1. RhPt6Au (space group P4/mmm): r²SCAN magnetization 0.32 T, spin polarization at E$_F$ -18 %